r²SCAN run on LiAlP2S6 (C2/c) finished: hole Fröhlich coupling constant = 1.8, Fröhlich α for electrons = 1.4